Computed values

Compound & Space group & Functional & K$_{0}$ [GPa] \\
\hline
Y$_{12}$Pd$_{6}$Sn & No. 204 & r²SCAN & 64 \\
AgCo$_{2}$F$_{12}$ & No. 2 & r²SCAN+U+rVV10 & 29 \\
Ba$_{2}$CaV$_{2}$Si$_{4}$O$_{14}$ & No. 1 & r²SCAN+U & 77 \\
alpha-VTeO$_{4}$ & - & r²SCAN+U+rVV10 & 46 \\
CCr$_{2}$Mn & Pnma, #62 & r²SCAN & 200 \\
Sc$_{5}$PdZn$_{4}$ & No. 123 & r²SCAN & 88 \\
La$_{2}$IrCuAs$_{2}$O$_{2}$ & No. 115 & r²SCAN & 95 \\
LaOSe & Cmce & r²SCAN & 88 \\
ZrGeSb & No. 129 & r²SCAN & 105 \\
Pd2Cu2AgAu2 & C2/m & r²SCAN & 155 \\
YZrZn$_{17}$ & No. 160 & r²SCAN & 103 \\
Na$_{2}$HgSiSe$_{3}$Te & No. 8 & PET-MAD-S 1.6 (machine-learned potential) & 26 \\
CuMnF$_{6}$ & No. 148 & r²SCAN+U & 40 \\
MgRuSn & No. 129 & r²SCAN & 81 \\
Mg$_{2}$Ag$_{5}$ & No. 15 & r²SCAN & 84 \\
HfRu2In & P4/mmm & GGA-PBEsol & 204 \\
Hf$_{2}$Ni$_{4}$ZnAl & No. 164 & r²SCAN & 168 \\
CuNiSbS3 & P212121 & r²SCAN & 55 \\
BaLaPd2 & P21/m & r²SCAN & 45 \\
Lu$_{2}$TlC & No. 194 & r²SCAN & 82 \\
Ba4Sr2Au & C2/m & r²SCAN & 11 \\
Zr2CoAs2 & P63/mmc & PET-OMat-S (machine-learned potential) & 127 \\
Sr$_{3}$Tl$_{5}$ & No. 63 & r²SCAN & 30 \\
MgZnSeTe & No. 25 & SevenNet-l3i5 (machine-learned potential) & 44 \\